1. Li2MgHfNb2W3O18 (P3): hybrid DFT (HSE06) enthalpy of formation -2.5 eV per atom